With DFT-PBEsol, we obtain for Hf3Pt3In2Sb (Imm2) a magnetic moment per formula unit of 0.00 μB. Calculations on Cu3Au-type Pt3Mn with DFT (LDA) yield a total magnetic moment per formula unit of 4.04 μB. Calculations on orthorhombic YNiO3 with RPBE yield a net moment per formula unit of 0.97 μB. With HSEsol, we obtain for KSnAs (P63mc) a magnetic moment of 0.00 μB/formula unit. Calculations on Cr5Mo4Fe (P4/mmm) with DFT-PBEsol (remark: another spin order may be lower) yield a magnetic moment of 2.29 μB per formula unit. Calculations on CuCl2 (P21/c) with DFT-r2SCAN yield a total spin moment per formula unit of 0.00 μB. With PBEsol+SOC, we obtain for TmAl3 (Pm-3m) (remark: other calculations of this phase find no net moment) a magnetic moment of 1.10 μB per formula unit. With DFT-r2SCAN, we obtain for Nb4GeB4 (Immm) a magnetic moment of 0.00 μB per formula unit. With r2SCAN+rVV10, we obtain for HfOS (P4/nmm) a net moment of 0.00 μB/formula unit. Calculations on YMn4Ga4Al4 (I4/mmm) with DFT-r2SCAN (remark: the magnetic order is undecided) yield a total spin moment of 0.00 μB/formula unit. Calculations on RbAuSe2 (P4/mbm) with r2SCAN+rVV10 yield a total spin moment of 0.00 μB/formula unit. With r2SCAN+rVV10, we obtain for Mn4Br5Cl5 (Cm) a net moment per formula unit of 18.00 μB. With DFT-PBEsol, we obtain for LiPrS2 (R-3m) (remark: other calculations of this phase find no net moment) a total spin moment per formula unit of 2.0 μB. With DFT-PBE, we obtain for CsCrF3 (C2/m) (remark: another spin order may be lower) a net magnetic moment per formula unit of 4.0 μB. With DFT-PBE, we obtain for EuCuAs (I41md) a magnetic moment per formula unit of 7.00 μB. Calculations on Rb6BaPb8O12 (R3) with DFT-r2SCAN yield a magnetic moment of 0.00 μB per formula unit. With DFT (LDA), we obtain for MnFeCo6Ga4 (I4/mmm) (remark: another spin order may be lower) a magnetic moment of 9.43 μB/formula unit. Calculations on MgBeO2 (I-42d) with DFT-r2SCAN yield a magnetic moment per formula unit of 0.00 μB. With DFT-r2SCAN, we obtain for Ir5Ge2B (I4/mcm) a magnetic moment of 0.00 μB per formula unit. Calculations on PdPtNi2 (Cmmm) with DFT-PBEsol yield a net moment per formula unit of 2.03 μB. Calculations on Ba3MgTl (Cmcm) with r2SCAN+rVV10 yield a magnetic moment of 0.00 μB per formula unit. With r2SCAN+U, we obtain for FeF3 (P6/mmm) a magnetic moment of 0.00 μB per formula unit. With DFT-r2SCAN, we obtain for BaSrCdF6 (P3m1) a total magnetic moment of 0.00 μB/formula unit. With DFT-r2SCAN, we obtain for pyrochlore Lu2Os2O7 (remark: other calculations of this phase find no net moment) a total magnetic moment per formula unit of 4.00 μB.